DFT results

In$_{24}$ZnAg$_{8}$P$_{16}$Te$_{16}$ (Cm, #8), spin-restricted / r²SCAN+rVV10 / formation energy from the elements -0.29 eV per atom
HgRu$_{2}$Lu$_{3}$ (P4/mmm, #123) / r2SCAN / (ρλ)_max (worst transport axis) 11.0 ×10⁻¹⁶ Ω m²